Formula  Space group  Functional  Result
In4TeSe2S  No. 8  SevenNet-0+D3(BJ) (machine-learned potential)  unit cell volume 477.4 Å³; number of formula units Z 2; volume per atom 29.84 Å³
copper zinc tin sulfide (Cu2ZnSnS4)  No. 121  PET-OMat-S (machine-learned potential)  unit cell volume (Z = 2) 325.3 Å³; volume per atom 20.33 Å³
Mg2Hf2Pt3  R-3m  r2SCAN  unit cell volume (hexagonal axes, 21 atoms) 397.1 Å³
rock-salt zirconium mononitride  -  optB88-vdW  unit cell volume 97.77 Å³; number of formula units Z 4
C15 yttrium dialuminide  -  PBEsol, at 300 K with vibrations, on the crystal relaxed again in that  unit cell volume 481.9 Å³; number of formula units Z 8
GeSi2O6  No. 5  PBEsol  unit cell volume (Z = 2) 233.6 Å³
CsCl-type YMg  -  PET-OMat-S (machine-learned potential)  unit cell volume (2 atoms) 54.76 Å³; volume per atom 27.38 Å³
FeSi-type AlPd  -  PET-OMAD-S (machine-learned potential)  unit cell volume (8 atoms) 114.0 Å³; volume per atom 14.24 Å³
Mo2W2S5Te3  No. 8  PET-OMat-S+D3(BJ) (machine-learned potential)  unit cell volume (24 atoms) 501.4 Å³
InScTe3  No. 156  optB86b-vdW  unit cell volume (5 atoms) 165.8 Å³; volume per atom 33.15 Å³
Co3Fe2Ni2  No. 160  SevenNet-0 (machine-learned potential)  unit cell volume (hexagonal axes) 230.3 Å³; number of atoms in the cell 21
La5Si3N9  No. 64  r2SCAN  unit cell volume 1957 Å³; number of formula units Z 8; volume per atom 14.39 Å³
Ce4Mn4SiGe3  I4mm  HSE06  unit cell volume 452.3 Å³; number of atoms in the cell 24
Hf2NaTe3  No. 187  r2SCAN  unit cell volume 157.4 Å³; number of atoms in the cell 6; volume per atom 26.24 Å³
GaCl  Cmcm  rVV10  unit cell volume (Z = 4) 206.2 Å³; volume per atom 25.77 Å³
zinc carbodiimide (ZnCN2)  No. 166  r2SCAN  unit cell volume (hexagonal axes, Z = 3) 127.5 Å³; volume per atom 10.63 Å³
Pd5InAs  P4/mmm  MS-PBEl  unit cell volume 112.0 Å³; number of formula units Z 1
PtTi3B4  No. 187  PBE  unit cell volume (Z = 1) 84.16 Å³; volume per atom 10.52 Å³
Ir2Li3  No. 194  PBEsol  unit cell volume (10 atoms) 137.4 Å³
MoZr2Ge6  No. 21  PBEsol  unit cell volume 299.1 Å³; number of atoms in the cell 18
TaAu3S2Te2  No. 35  r2SCAN  unit cell volume 453.9 Å³; number of atoms in the cell 16
Cu4Cd  No. 87  HSE06  unit cell volume (10 atoms) 136.8 Å³
SnAuCuPd  No. 25  r2SCAN  unit cell volume 131.0 Å³; number of atoms in the cell 8
MgHg3SSe3  No. 6  r2SCAN  unit cell volume 222.1 Å³; number of formula units Z 1; volume per atom 27.76 Å³